Computed values

Within r²SCAN+U, MnCrOF2 [Ibca] is found to have a density of 4.27 g/cm³ and an energy above competing phases of 139 meV/atom.
LiSbTe2 [R-3m] was studied in r2SCAN, where its density equals 5.585 g/cm³, its mean distance to the nearest neighbour equals 3.045 Å, its lattice constant a equals 4.320 Å, its lattice constant c equals 21.19 Å and its mean distance from the Li site to its 6 nearest neighbours equals 3.033 Å.
Within HSE06, ordered Mg0.25Cd0.25Zn0.25Hg0.25Se [Pm] (2 + 2 superlattice) is found to have a density of 5.549 g/cm³, a mean distance to the nearest neighbour of 2.553 Å, a lattice constant a of 8.487 Å, a lattice constant b of 4.234 Å, a lattice constant c of 11.97 Å and a β of the conventional cell of 90.09 °.
Ga2LuPt2 [P-3m1] was studied in r2SCAN, where its density equals 12.48 g/cm³, its energy above competing phases equals 132 meV/atom, its cohesive energy equals 5.19 eV/atom and its states at Fermi level equals 0.25 per eV per atom.